r²SCAN+D3(BJ) gives C3H2F6O4S2 in P21 a unit cell volume of 420.7 Å³, a number of atoms in the cell of 34 and a volume per atom of 12.37 Å³.
DFT-PBEsol predicts that Y2Pt2BiSb in R3m has a unit cell volume (hexagonal axes, 18 atoms) of 428.3 Å³.
DFT (r2SCAN) predicts that ZnInF6 in R-3 has a unit cell volume (hexagonal axes) of 320.9 Å³ and a number of formula units Z of 3.
DFT-PBE predicts that TaNbSi in P3m1 has a unit cell volume (Z = 1) of 53.20 Å³ and a volume per atom of 17.73 Å³.
DFT-PBEsol predicts that SnTiN<sub>2</sub> in R-3m has a unit cell volume (hexagonal axes) of 144.6 Å³ and a number of atoms in the cell of 12.
DFT-PBEsol predicts that Ca<sub>4</sub>Pd<sub>4</sub>LiZn in C2/m has a unit cell volume of 416.9 Å³, a number of atoms in the cell of 20 and a volume per atom of 20.84 Å³.
DFT-PBE gives LiTmS<sub>2</sub> in R-3m a unit cell volume (hexagonal axes, Z = 3) of 238.1 Å³ and a volume per atom of 19.84 Å³.
MACE-MPA-0 (machine-learned potential) gives Hg<sub>4</sub>SnSe<sub>5</sub> in R-3m a unit cell volume (hexagonal axes, 30 atoms) of 753.9 Å³ and a volume per atom of 25.13 Å³.
DFT (r2SCAN) predicts that Pt<sub>5</sub>SiP in P4/mmm has a unit cell volume (7 atoms) of 104.4 Å³.
DFT (r2SCAN) predicts that FrHgSn in Cm has a unit cell volume of 484.8 Å³ and a number of formula units Z of 4.
r²SCAN+rVV10 predicts that LaSeBr in Pnma has a unit cell volume of 339.0 Å³ and a number of atoms in the cell of 12.
DFT (LDA) gives AgInS2 in C2/m a unit cell volume (8 atoms) of 149.9 Å³.
DFT (r2SCAN) predicts that NaTlSe in P4/nmm has a unit cell volume of 167.8 Å³ and a number of formula units Z of 2.
SCAN gives hafnium germanate in I4<sub>1</sub>/a a unit cell volume of 246.2 Å³ and a number of atoms in the cell of 24.
r²SCAN+rVV10 predicts that indium antimonate in I4<sub>1</sub>md has a unit cell volume of 292.1 Å³, a number of atoms in the cell of 24 and a volume per atom of 12.17 Å³.
PET-OMAD-S (machine-learned potential) predicts that potassium tantalum oxide in Pm-3m has a unit cell volume (Z = 1) of 63.28 Å³.